We ran PET-MAD-S 1.6 (machine-learned potential) on cubic Laves phase Ni₂Sc and found that its volume of the conventional unit cell (Z = 8) is 321.6 Å³.
When Ag2NdO4 in I41/a is calculated with GGA-PBE, the unit cell volume is 384.4 Å³ and the number of formula units Z is 4.